Computed values

We ran PBEsol with spin–orbit coupling on BaNiSn3 (I4mm) and found that its Drude plasma energy is 4.0 eV, its root-mean-square Fermi velocity is 0.65 ×10⁶ m/s, its logarithmic average phonon frequency ω_log is 12 meV, its Allen–Dynes root-mean-square phonon frequency ω2 is 14 meV, its λ⟨ω²⟩ is 51 meV² and its phonon energy at which the cumulative electron-phonon coupling λ(ω) reaches half its total is 12 meV.
We ran DFT-r2SCAN on Y2RhPtIn4 (Amm2) and found that its rigidity modulus is 36.9 GPa, its elastic modulus is 98.4 GPa, its ν is 0.33, its volumetric mass density is 8.88 g cm⁻³, its bulk modulus B is 97.5 GPa and its AU is 1.5.